First-principles data

According to r2SCAN, amorphous Fe61B24Si15 (remark: a learned potential made the glass; this method failed its lab check) has a vibrational thermal conductivity at 300 K of 0.83 W/(m K).

According to r2SCAN, Ba5Sb2O10 (Cmc21) has a refractive indices for light polarised (along a) of 1.904, a refractive indices for light polarised (along b) of 1.920 and a refractive indices for light polarised (along c) of 1.989.

According to r2SCAN+rVV10, Sr2Ge2Se5 (P21/c) has an electron mass (at 18° from the normal to the ab plane) of 0.27 m_e, an electron mass (along b) of 0.64 m_e and an electron mass (at 18° from a) of 1.4 m_e.

At the r2SCAN level, Si(001) with a Ni3Si overlayer, with segregated Sr shows an interface energy of 0.47 J/m².

According to r2SCAN, the (110) face of Ta2As (Pnnm) (terminated by Ta2As over Ta) has a work function of 4.46 eV.

At the r2SCAN+U shifted to the HSE06 gap level, MoRbF4 (P21/c) shows a refractive index at 589 nm (nearly perpendicular to the ab plane) of 1.57, a refractive index at 589 nm (along b) of 1.58 and a refractive index at 589 nm (at 3° from a) of 1.60.

At the r2SCAN+rVV10 level, BaWO4(112)/Cu2ZnSnS4(001), fit 3 shows a work of separation of 0.778 J/m², a shortest distance across of 2.05 Å and an interface dipole of -0.881 eV.

At the HSE06 with spin–orbit coupling level, electron transport in CuRbC2 (P42/mmc) shows a Seebeck coefficient at 300 K (doping 1e+18 per cm³) of -394 μV/K, a Seebeck coefficient at 300 K (doping 1e+19 per cm³) of -206 μV/K, a Seebeck coefficient at 300 K (doping 1e+20 per cm³) of -88 μV/K and a Seebeck coefficient at 300 K (doping 1e+21 per cm³) of -45 μV/K.